1. Y₄SiSbSe₂ [P2/m]: r2SCAN+rVV10 Y 4d contribution to N(EF) in states per eV per Y atom 0.37, Si 3p contribution to N(EF) in states per eV per Si atom 0.094, Sb 5s contribution to N(EF) in states per eV per Sb atom 0.002, Sb 5p contribution to N(EF) in states per eV per Sb atom 0.078, Se 4p contribution to N(EF) in states per eV per Se atom 0.050
2. Ba₂Ni₃Ge₂ [Pmma]: r2SCAN Ba 5d contribution to N(EF) in states per eV per Ba atom 0.46, Ni 3d contribution to N(EF) in states per eV per Ni atom 0.70, Ge 4s contribution to N(EF) in states per eV per Ge atom 0.020, Ge 4p contribution to N(EF) in states per eV per Ge atom 0.45
3. CrRu₂Ir₅ [Fmm2]: r2SCAN Cr 3d contribution to N(EF) in states per eV per Cr atom 1.08, Ru 4d contribution to N(EF) in states per eV per Ru atom 1.08, Ir 5d contribution to N(EF) in states per eV per Ir atom 0.77
4. W₃RhB₃ [Cmcm]: r2SCAN W 5d contribution to N(EF) in states per eV per W atom 0.66, Rh 4d contribution to N(EF) in states per eV per Rh atom 0.65, B 2p contribution to N(EF) in states per eV per B atom 0.093
5. Hf5Al [Cmmm]: r2SCAN Hf 5d contribution to N(EF) in states per eV per Hf atom 1.00, Al 3p contribution to N(EF) in states per eV per Al atom 0.21
6. BaIrPd₂Ga₄ [R3̄m]: r2SCAN Ba 5d contribution to N(EF) in states per eV per Ba atom 0.46, Ir 5d contribution to N(EF) in states per eV per Ir atom 0.60, Pd 4d contribution to N(EF) in states per eV per Pd atom 0.28, Ga 4s contribution to N(EF) in states per eV per Ga atom 0.082, Ga 4p contribution to N(EF) in states per eV per Ga atom 0.34
7. Ho₂RhSi₃ [P6₃/mmc]: r2SCAN Ho 5d contribution to N(EF) in states per eV per Ho atom 0.33, Rh 4d contribution to N(EF) in states per eV per Rh atom 0.27, Si 3p contribution to N(EF) in states per eV per Si atom 0.15
8. Pd₈Sn [I4/mmm]: r2SCAN Pd 4d contribution to N(EF) in states per eV per Pd atom 1.00, Sn 5s contribution to N(EF) in states per eV per Sn atom 0.12, Sn 5p contribution to N(EF) in states per eV per Sn atom 0.18
9. YPd₂Sn [P2₁/m]: r2SCAN Y 4d contribution to N(EF) in states per eV per Y atom 0.52, Pd 4d contribution to N(EF) in states per eV per Pd atom 0.23, Sn 5s contribution to N(EF) in states per eV per Sn atom 0.033, Sn 5p contribution to N(EF) in states per eV per Sn atom 0.47
10. Y₃RhGa₃ [C2/m]: r2SCAN Y 4d contribution to N(EF) in states per eV per Y atom 0.57, Rh 4d contribution to N(EF) in states per eV per Rh atom 0.30, Ga 4s contribution to N(EF) in states per eV per Ga atom 0.016, Ga 4p contribution to N(EF) in states per eV per Ga atom 0.31
11. CrNiIr₆ [P4/mmm]: r2SCAN Cr 3d contribution to N(EF) in states per eV per Cr atom 0.61, Ni 3d contribution to N(EF) in states per eV per Ni atom 0.76, Ir 5d contribution to N(EF) in states per eV per Ir atom 0.76
12. Y₃Cu₂Ge₄ [C2/m]: r2SCAN Y 4d contribution to N(EF) in states per eV per Y atom 0.78, Cu 3d contribution to N(EF) in states per eV per Cu atom 0.080, Ge 4s contribution to N(EF) in states per eV per Ge atom 0.019, Ge 4p contribution to N(EF) in states per eV per Ge atom 0.14
13. VRh₈ [I4/mmm]: r2SCAN V 3d contribution to N(EF) in states per eV per V atom 0.57, Rh 4d contribution to N(EF) in states per eV per Rh atom 0.90
14. Ti₂NbAuC [P4/mmm]: r2SCAN Ti 3d contribution to N(EF) in states per eV per Ti atom 1.23, Nb 4d contribution to N(EF) in states per eV per Nb atom 1.02, Au 5d contribution to N(EF) in states per eV per Au atom 0.17, C 2p contribution to N(EF) in states per eV per C atom 0.049
15. MoFeNi [C2/m]: r2SCAN Mo 4d contribution to N(EF) in states per eV per Mo atom 0.64, Fe 3d contribution to N(EF) in states per eV per Fe atom 0.79, Ni 3d contribution to N(EF) in states per eV per Ni atom 0.47
16. HfMoCo₄ [F4̄3m]: r2SCAN Hf 5d contribution to N(EF) in states per eV per Hf atom 0.31, Mo 4d contribution to N(EF) in states per eV per Mo atom 1.13, Co 3d contribution to N(EF) in states per eV per Co atom 0.93
17. Ti₂Pt₂Au [P4/mbm]: r2SCAN Ti 3d contribution to N(EF) in states per eV per Ti atom 1.23, Pt 5d contribution to N(EF) in states per eV per Pt atom 0.24, Au 5d contribution to N(EF) in states per eV per Au atom 0.13
18. La₂Cu₃Ga [Imm2]: r2SCAN La 5d contribution to N(EF) in states per eV per La atom 1.09, La 4f contribution to N(EF) in states per eV per La atom 0.11, Cu 3d contribution to N(EF) in states per eV per Cu atom 0.10, Ga 4s contribution to N(EF) in states per eV per Ga atom 0.030, Ga 4p contribution to N(EF) in states per eV per Ga atom 0.89
19. Mg₃Ni₂Ga₃ [Cmcm]: r2SCAN Ni 3d contribution to N(EF) in states per eV per Ni atom 0.41, Ga 4s contribution to N(EF) in states per eV per Ga atom 0.067, Ga 4p contribution to N(EF) in states per eV per Ga atom 0.51
20. Y2MgN [P63/mmc]: r2SCAN Y 4d contribution to N(EF) in states per eV per Y atom 0.61, N 2p contribution to N(EF) in states per eV per N atom 0.055
21. Hf2TiNi9 [P4/mmm]: r2SCAN Hf 5d contribution to N(EF) in states per eV per Hf atom 0.057, Ti 3d contribution to N(EF) in states per eV per Ti atom 0.36, Ni 3d contribution to N(EF) in states per eV per Ni atom 0.070
22. ordered W₀.₂₅Mo₀.₇₅ [Cm]: r2SCAN W 5d contribution to N(EF) in states per eV per W atom 0.34, Mo 4d contribution to N(EF) in states per eV per Mo atom 0.44
23. BaZn₆Ga₁₂ [R3̄m]: r2SCAN Ba 5d contribution to N(EF) in states per eV per Ba atom 0.26, Zn 3d contribution to N(EF) in states per eV per Zn atom 0.012, Ga 4s contribution to N(EF) in states per eV per Ga atom 0.087, Ga 4p contribution to N(EF) in states per eV per Ga atom 0.32
24. Sc3Zr [Pmm2]: r2SCAN Sc 3d contribution to N(EF) in states per eV per Sc atom 0.91, Zr 4d contribution to N(EF) in states per eV per Zr atom 1.30